PBEsol+SOC gives Sn-site Ir in rock-salt SnSe (on 1 of 16 sublattice sites) (remark: doubtful) a net spin magnetization integrated over the cell of 0.903 Bohr magnetons and a maximum local spin moment of 0.274 Bohr magnetons.
HSE06 predicts that Au4 Bi2 Ge1 (010) (space group #11) (9.2 Å thick film) (remark: doubtful: it includes the strain energy of another functional's geometry) has a γ_surf of 0.56 J/m^2.